Within r2SCAN meta-GGA, MgNiRh$_2$C (P4/mmm, #123) is found to have a width of hyperbolic range of 0.00 eV and a mean interband ε2 from 800 to 2500 nm of 43.

Within r2SCAN meta-GGA, La2GeSi3 (Imm2) is found to have a width of hyperbolic range of 0.00 eV and a mean interband ε2 from 800 to 2500 nm of 37.

Within r2SCAN meta-GGA, Y$_2$HfPt$_4$Ga$_3$ (P-4m2, #115) is found to have a width of hyperbolic range of 0.00 eV and a mean interband ε2 from 800 to 2500 nm of 35.

Within r2SCAN meta-GGA, BaCaPd4Sn2 (P-6m2) is found to have a width of hyperbolic range of 0.00 eV and a mean interband ε2 from 800 to 2500 nm of 17.

BaCu$_2$Si (Pmmn, #59) was studied in r2SCAN meta-GGA, where its width of hyperbolic range equals 0.00 eV and its mean interband ε2 from 800 to 2500 nm equals 23.

Zr8Cu3Zn (P4/mmm) was studied in r2SCAN meta-GGA, where its width of hyperbolic range equals 0.00 eV and its mean interband ε2 from 800 to 2500 nm equals 41.

Within r2SCAN meta-GGA, YZr$_4$S$_8$ (R-3m, #166) is found to have a width of hyperbolic range of 0.58 eV and a mean interband ε2 from 800 to 2500 nm of 3.3.

Within r2SCAN meta-GGA, SrCu$_{10}$In (Pmmm, #47) is found to have a width of hyperbolic range of 0.00 eV and a mean interband ε2 from 800 to 2500 nm of 43.

Within r2SCAN meta-GGA, Zr$_3$Zn$_4$ (I4/mmm, #139) is found to have a width of hyperbolic range of 0.00 eV and a mean interband ε2 from 800 to 2500 nm of 42.

CaInGa$_3$ (Pmn2$_1$, #31) was studied in r2SCAN meta-GGA, where its width of hyperbolic range equals 0.00 eV and its mean interband ε2 from 800 to 2500 nm equals 46.

Within r2SCAN meta-GGA, La$_2$AuZn$_{16}$ (R3m, #160) is found to have a width of hyperbolic range of 0.00 eV and a mean interband ε2 from 800 to 2500 nm of 53.

La3Ni2O7 (Cmcm) was studied in r²SCAN+U, where its width of hyperbolic range equals 0.31 eV and its mean interband ε2 from 800 to 2500 nm equals 4.0.

Within r2SCAN meta-GGA, RhTi$_6$N$_4$ (Cmcm, #63) is found to have a width of hyperbolic range of 0.00 eV and a mean interband ε2 from 800 to 2500 nm of 43.

Within r2SCAN meta-GGA, Na$_2$PdPb (C2/m, #12) is found to have a width of hyperbolic range of 0.00 eV and a mean interband ε2 from 800 to 2500 nm of 25.

Within r2SCAN meta-GGA, Sc$_3$NiSi$_2$ (Pnma, #62) is found to have a width of hyperbolic range of 0.00 eV and a mean interband ε2 from 800 to 2500 nm of 33.

Within r2SCAN meta-GGA, Y$_2$Pt$_2$Au (P4/mbm, #127) is found to have a width of hyperbolic range of 0.00 eV and a mean interband ε2 from 800 to 2500 nm of 39.

Within r2SCAN meta-GGA, MgRh$_3$B (Imm2, #44) is found to have a width of hyperbolic range of 0.00 eV and a mean interband ε2 from 800 to 2500 nm of 43.

Within r2SCAN meta-GGA, AgIn (Pmmn, #59) is found to have a width of hyperbolic range of 0.00 eV and a mean interband ε2 from 800 to 2500 nm of 66.

Within r2SCAN meta-GGA, LaNiAuAl2 (P4/nmm) is found to have a width of hyperbolic range of 0.00 eV and a mean interband ε2 from 800 to 2500 nm of 36.

Y$_2$Ag$_2$GeSi (P-6m2, #187) was studied in r2SCAN meta-GGA, where its width of hyperbolic range equals 0.16 eV and its mean interband ε2 from 800 to 2500 nm equals 25.

Within r2SCAN meta-GGA, Sr2YPd9 (R-3m) is found to have a width of hyperbolic range of 0.00 eV and a mean interband ε2 from 800 to 2500 nm of 37.

Mg$_3$Ag$_3$In$_2$ (Pmmn, #59) was studied in r2SCAN meta-GGA, where its width of hyperbolic range equals 0.00 eV and its mean interband ε2 from 800 to 2500 nm equals 47.

CaMg$_2$Cu (Cmcm, #63) was studied in r2SCAN meta-GGA, where its width of hyperbolic range equals 0.00 eV and its mean interband ε2 from 800 to 2500 nm equals 36.

BaPt$_2$In$_9$ (P6/mmm, #191) was studied in r2SCAN meta-GGA, where its width of hyperbolic range equals 0.00 eV and its mean interband ε2 from 800 to 2500 nm equals 56.

Within r²SCAN+rVV10, EuPb$_2$Bi (P4/mmm, #123) is found to have a width of hyperbolic range of 0.00 eV and a mean interband ε2 from 800 to 2500 nm of 59.

Y2RhTe (R3m) was studied in r²SCAN+rVV10, where its width of hyperbolic range equals 0.00 eV and its mean interband ε2 from 800 to 2500 nm equals 8.3.

SrIrPtGa$_2$ (P4/nmm, #129) was studied in r2SCAN meta-GGA, where its width of hyperbolic range equals 0.00 eV and its mean interband ε2 from 800 to 2500 nm equals 41.

Within r2SCAN meta-GGA, YCu$_3$Al$_2$ (P6/mmm, #191) is found to have a width of hyperbolic range of 0.00 eV and a mean interband ε2 from 800 to 2500 nm of 28.

Within r2SCAN meta-GGA, Zr$_2$Pd$_4$Zn$_3$ (C2/m, #12) is found to have a width of hyperbolic range of 0.00 eV and a mean interband ε2 from 800 to 2500 nm of 38.

NdNi2In (Pmma) was studied in r2SCAN meta-GGA, where its width of hyperbolic range equals 0.00 eV and its mean interband ε2 from 800 to 2500 nm equals 43.

Mg$_5$NiZn$_4$ (P4/mmm, #123) was studied in r2SCAN meta-GGA, where its width of hyperbolic range equals 0.00 eV and its mean interband ε2 from 800 to 2500 nm equals 68.

Within r2SCAN meta-GGA, Pd$_3$PtZn$_4$ (Pmmm, #47) is found to have a width of hyperbolic range of 0.00 eV and a mean interband ε2 from 800 to 2500 nm of 18.